Simulation summary

orthorhombic CaAu2Ga (space group Pnma) by r2SCAN → real part of the relative permittivity at 633 nm -2.6, ε_2 at 633 nm 19
tetragonal Ti2IrPt (space group P4/mmm) by r2SCAN → real part of the relative permittivity at 633 nm 2.2, ε_2 at 633 nm 25
hexagonal SnNbSe2 (space group P6_3/mmc) by r2SCAN → real part of the relative permittivity at 633 nm 2.2, ε_2 at 633 nm 11
Y2Pd5Pt (space group Pbam) by r2SCAN → real part of the relative permittivity at 633 nm 18, ε_2 at 633 nm 14
cubic NbCo4Ir (space group F-43m) by r2SCAN → real part of the relative permittivity at 633 nm -0.25, ε_2 at 633 nm 26
cubic ScTaCo4 (space group F-43m) by r2SCAN → real part of the relative permittivity at 633 nm -2.7, ε_2 at 633 nm 33
monoclinic Y4AlGe4 (space group C2/m) by r2SCAN → real part of the relative permittivity at 633 nm 9.8, ε_2 at 633 nm 18
La3Mg2Pt3In (space group Amm2) by r2SCAN → real part of the relative permittivity at 633 nm -4.7, ε_2 at 633 nm 19